- ScHfOs2 (space group Fm-3m): GGA-PBEsol total magnetic moment per formula unit 0.00 μB
- Rh<sub>3</sub>Te<sub>4</sub> (rhodium telluride) (space group No. 12): GGA-PBE total magnetic moment per formula unit 0.00 μB
- Cd<sub>2</sub>Sn<sub>2</sub>Bi<sub>3</sub>P (cadmium tin bismuth phosphide) (space group No. 5): r2SCAN+rVV10 total magnetic moment per formula unit 0.00 μB
- HfNbONS2 (space group P21): r2SCAN+rVV10 total magnetic moment per formula unit 0.00 μB
- Fe<sub>9</sub>Al<sub>2</sub>In intermetallic (space group No. 164): LDA (VWN) (remark: another spin order may be lower) total magnetic moment per formula unit 20.30 μB
- UPt2Al2 (space group Cmme): r²SCAN total magnetic moment per formula unit 0.00 μB
- YAuGe (yttrium gold germanide) (space group No. 186): GGA-PBE total magnetic moment per formula unit 0.00 μB
- Li<sub>2</sub>GaNb<sub>3</sub>O<sub>10</sub> (lithium gallium niobium oxide) (space group No. 119): GGA-PBEsol total magnetic moment per formula unit 0.00 μB
- AsF<sub>8</sub>NS<sub>2</sub> (space group No. 11): r2SCAN+D4 total magnetic moment per formula unit 0.00 μB
- Sc<sub>2</sub>FeCo<sub>3</sub> intermetallic (space group No. 194): r²SCAN total magnetic moment per formula unit 5.70 μB
- SScTe (space group No. 63): r2SCAN+rVV10 total magnetic moment per formula unit 0.00 μB
- In<sub>5</sub>Sn<sub>2</sub> intermetallic (space group No. 166): r2SCAN+rVV10 total magnetic moment per formula unit 0.00 μB
- Fe<sub>5</sub>Co<sub>2</sub> intermetallic (space group No. 166): r²SCAN total magnetic moment per formula unit 17.28 μB
- CsAcRu<sub>2</sub>O<sub>7</sub> (cesium actinium ruthenium oxide) (space group No. 123): r²SCAN total magnetic moment per formula unit 0.00 μB
- BF<sub>4</sub>In (space group No. 88): GGA-PBE total magnetic moment per formula unit 0.00 μB
- HgMn<sub>3</sub>STe<sub>3</sub> (space group No. 38): HSE (remark: not the ground state) total magnetic moment per formula unit 15.00 μB
- NaCoO<sub>2</sub> (sodium cobalt oxide) (space group No. 122): r2SCAN+U total magnetic moment per formula unit 0.00 μB
- CoAg<sub>4</sub>Cu<sub>5</sub> intermetallic (space group No. 156): DFT-LDA total magnetic moment per formula unit 0.00 μB
- PdNi (space group C2/m): DFT-LDA total magnetic moment per formula unit 1.03 μB
- Fe<sub>6</sub>SnPb<sub>2</sub>Si<sub>3</sub> (iron tin lead silicide) (space group No. 156): GGA-PBE (remark: another spin order may be lower) total magnetic moment per formula unit 7.29 μB
- Sc<sub>2</sub>ZrNi<sub>4</sub>Si<sub>4</sub> (scandium zirconium nickel silicide) (space group No. 71): r²SCAN total magnetic moment per formula unit 0.00 μB
- BrCrS (space group No. 12): rVV10 (remark: another spin order may be lower) total magnetic moment per formula unit 3.0 μB
- Mn<sub>2</sub>Ta<sub>2</sub>O<sub>7</sub> (manganese tantalum oxide) (space group No. 227): GGA-PBEsol (remark: not the ground state) total magnetic moment per formula unit 10.00 μB
- La<sub>2</sub>Co intermetallic (space group No. 58): GGA-PBE total magnetic moment per formula unit 0.00 μB
- At<sub>2</sub>CoO<sub>3</sub>Sb<sub>2</sub> (space group No. 2): r2SCAN+rVV10 total magnetic moment per formula unit 0.00 μB
- CaScMg<sub>7</sub>Sn intermetallic (space group No. 123): r²SCAN total magnetic moment per formula unit 0.00 μB
- Ni<sub>2</sub>O<sub>4</sub>Si (space group No. 227): GGA-PBE (remark: other calculations of this phase find no net moment) total magnetic moment per formula unit 4.00 μB
- Na17BaMg18RhBi17 (space group Cm): r2SCAN+rVV10 (remark: the magnetic order is undecided) total magnetic moment per formula unit 0.99 μB
- Ag2HgSiS4 (space group Pmn21): r2SCAN+rVV10 total magnetic moment per formula unit 0.00 μB
- HfZr2Si (space group P42/n): r²SCAN total magnetic moment per formula unit 0.00 μB
- Hf4BN2 (space group Cmcm): r²SCAN total magnetic moment per formula unit 0.00 μB
- Ho<sub>2</sub>CoPa<sub>4</sub>O<sub>14</sub> (holmium cobalt protactinium oxide) (space group No. 12): r2SCAN+U (remark: 4f moments left out) total magnetic moment per formula unit 0.00 μB